Computed values

Q: What does DFT-r2SCAN give for the (211) surface plane of B2 PdY?
A: The work function is 3.1 eV.

Task: estimate the DFT-PBEsol result for lanthanum scandium oxide (LaScO3) (P-6m2, #187) (under 3 GPa pressure).
Answer: lowest optical phonon at the zone centre (negative if imaginary) 125.0 cm⁻¹, mean lattice thermal conductivity at 300 K 11.19 W/(m K), lattice thermal conductivity across the c axis at 300 K 9.530 W/(m K), lattice thermal conductivity along the c axis at 300 K 14.49 W/(m K) and mean lattice thermal conductivity at 300 K with a single isotope of each element 11.19 W/(m K)

Task: estimate the r²SCAN+U result for Mn2VO4 (P41).
Answer: net moment 0.0 μB/atom

Task: estimate the DFT-r2SCAN result for RbGaH2 (Cmcm).
Answer: density 3.26 g/cm³

Task: estimate the DFT-r2SCAN result for Sr2RhH6 (strontium rhodium hydride) (Fm-3m, #225).
Answer: resistivity at 300 K of a square wire 8 nm wide in r2SCAN 44.9 μΩ cm

Q: What does r²SCAN+rVV10 give for Cl3PZn3 (Pm, #6)?
A: The density is 3.37 g/cm³, the energy above competing phases is 3 meV/atom and the cohesive energy is 2.79 eV/atom.

Q: What does HSE06+D3 give for (HF)3(NF3) (P1)?
A: The calculated least direct gap is 8.84 eV and the density is 1.53 g/cm³.

Q: What does r²SCAN+rVV10 give for PbBi2O4 (lead bismuth oxide) (Cmc21, #36)?
A: The field gradient Vzz at Bi is -59.70 10²¹ V/m², the asymmetry η of the gradient at Bi is 0.26 and the quadrupole coupling of ²⁰⁹Bi is 609.15 MHz.

Q: What does DFT-r2SCAN give for Na2PtP (sodium platinum phosphide) (R3m, #160)?
A: The energy of formation is -0.5 eV/atom.

Q: What does PET-OMAD-S (machine-learned potential) give for HfTiC (hafnium titanium carbide) (R3m, #160)?
A: The energy of formation is -0.7 eV/atom.

Task: estimate the DFT-HSE06 result for Hf10Li11N9O12 (Immm, #71).
Answer: energy of formation -2.3 eV/atom

Q: What does DFT-r2SCAN give for CuIrNb2O8 (copper iridium niobium oxide) (Imm2, #44)?
A: The energy of formation is -2.0 eV/atom.

Task: estimate the PBEsol+DMFT at 600 K, paramagnetic result for cubic perovskite SrCrO3 (Pm-3m) (double counting: following, kelvin: 600).
Answer: paramagnet's gap by DMFT 0.0 eV, mass enhancement by DMFT 3.2, electronic heat capacity coefficient γ by DMFT, per formula unit 24.4 mJ/(mol K²), paramagnet's largest lasting local moment along one axis by DMFT 1.6 μB and largest instantaneous local moment along one axis by DMFT 2.25 μB

Task: estimate the vdW-DF-cx result for Li2CuTaSe4 (lithium copper tantalum selenide) (I222, #23).
Answer: volume 23 Å³/atom

Task: estimate the r²SCAN+U result for MnTcO3 (R3).
Answer: density 5.97 g/cm³

Q: What does DFT-HSE06 give for Ca2TiTcO6 (calcium titanium technetium oxide) (P21/c, #14)?
A: The calculated least direct gap is 2.38 eV and the density is 4.73 g/cm³.